{"formula": "Cu₆PtO₈", "sg": "C2/m", "xc": "r2SCAN meta-GGA", "calculated band gap [eV]": 0.13}
{"formula": "Sc₂IrAl", "sg": "P4/mmm", "xc": "DFT-LDA", "calculated band gap [eV]": 0.00}